Q: What does r2SCAN+rVV10 give for Pr1 Rb2 Sb1 Se4(102) in P2_1/m?
A: The surface energy σ is 0.39 J/m2.

Task: estimate the r2SCAN+rVV10 result for O3 Pd1 Zn1(11-23) in R3c (remark: may be polar).
Answer: surface energy σ 1.85 J/m2

Task: estimate the PBEsol result for the (010) surface of CdBeS2 in Pna21.
Answer: surface energy σ 0.49 J/m2

Task: estimate the r2SCAN result for the (210) surface of Nb3Pd in Pm-3n.
Answer: surface energy σ 2.49 J/m2

Q: What does r2SCAN give for Mg3 Sr1 Te16 Zn12(001) in I-4m2?
A: The surface energy σ is 0.38 J/m2.

Q: What does r2SCAN give for the (211) surface of ZrIr2 in Fd-3m?
A: The surface energy σ is 2.19 J/m2.

Q: What does r2SCAN give for Au1 K1 O8 S2(100) in C2/c (O termination above S, O and O)?
A: The surface energy σ is 0.25 J/m2.

Task: estimate the PBEsol result for Ni8 P2 Sc1(001) in C2/m (20.2 Å thick film).
Answer: surface energy σ 2.17 J/m2

Task: estimate the r2SCAN result for the (102) surface of BaCuSeF in P4/nmm (ending in CuF over Ba).
Answer: surface energy σ 0.44 J/m2

Task: estimate the r2SCAN result for the (01-12) surface of Lu2O3 in R-3c.
Answer: surface energy σ 1.34 J/m2

Q: What does r2SCAN give for Al2 Ba1 O8 Si2(11-1) in C2/c (AlSi termination above 2 O)?
A: The surface energy σ is 1.16 J/m2.

Q: What does N12 give for As2 Cu2 Y1(11-20) in P-3m1 (4.0 Å thick film) (remark: doubtful: it includes the strain energy of another functional's geometry)?
A: The surface energy σ is 0.76 J/m2.

Q: What does r2SCAN+rVV10 give for Br6 Gd1 Li3(111) in C2?
A: The surface energy σ is 0.28 J/m2.

Q: What does r2SCAN+rVV10 give for Be4 Se1 Te3(113) in P-4m2?
A: The surface energy σ is 0.71 J/m2.

Q: What does r2SCAN give for B1 Pt2(010) in Pnnm (Pt termination above B)?
A: The surface energy σ is 2.08 J/m2.

Q: What does HSE06 give for Mo4 Ta1 W3(010) in Immm (8.9 Å thick film) (remark: doubtful: it includes the strain energy of another functional's geometry)?
A: The surface energy σ is 3.42 J/m2.